Computed values

Task: estimate the PET-OMat-S (machine-learned potential) result for TlPS3 (Immm, orthorhombic).
Answer: unit-cell volume (Z = 4) 556.2 Å³

Task: estimate the r2SCAN+U result for BaMgO2 (P3121).
Answer: cell volume 203.6 Å³ and number of atoms in the cell 12

Q: What does r²SCAN give for Cu2MgGeTe4 (I-42m, tetragonal)?
A: The volume of the unit cell (Z = 2) is 455.0 Å³.

Q: What does GGA-PBEsol give for Al2LaInSi (I4mm, tetragonal)?
A: The unit cell volume (10 atoms) is 212.3 Å³ and the volume per atom is 21.23 Å³.